Calculated properties

Compound, Symmetry, Functional, Result
Pb2SnSeTe2, P3m1, DFT (PBEsol), cell volume 185.3 Å³; number of atoms in the cell 6
BiTe, Fm-3m, MS1, cell volume (8 atoms) 263.2 Å³
Na2(NO2)(NO3), C2, r2SCAN meta-GGA, cell volume 224.1 Å³; number of atoms in the cell 18; volume per atom 12.45 Å³
Nb2O5, Pbam, DFT (PBE), cell volume (14 atoms) 248.5 Å³; volume per atom 17.75 Å³
CoNi2Ag3In6, Pm, DFT (PBEsol), cell volume (12 atoms) 212.2 Å³
CuBS2, P21, r2SCAN meta-GGA, cell volume 126.3 Å³; number of formula units Z 2; volume per atom 15.79 Å³
Nd2MgNi2, P4/mbm, r2SCAN meta-GGA, cell volume (Z = 2) 216.8 Å³
LiEuAs2O7, P1, r2SCAN meta-GGA, cell volume 159.3 Å³; number of atoms in the cell 11; volume per atom 14.48 Å³
K3TlBi2Se6, C2/m, r2SCAN+rVV10, cell volume (Z = 2) 708.2 Å³
W6AlGe, Pm-3, DFT (PBE), cell volume 124.7 Å³; number of atoms in the cell 8
Tl2ThSnS4, P2/m, r2SCAN meta-GGA, cell volume (Z = 1) 225.8 Å³
V4CrCN4, I4mm, DFT (PBEsol), cell volume 170.5 Å³; number of atoms in the cell 20
LiBaGaP2, C2/m, HSE06 hybrid DFT, cell volume (Z = 4) 442.0 Å³
In2Al3As5, I-4m2, PET-OMat-S+D3(BJ) (machine-learned potential), cell volume 497.9 Å³; number of formula units Z 2
TiV2, Fd-3m, DFT (PBEsol), cell volume 348.1 Å³; number of formula units Z 8
B1 RbI, -, DFT-LDA, cell volume (Z = 4) 360.6 Å³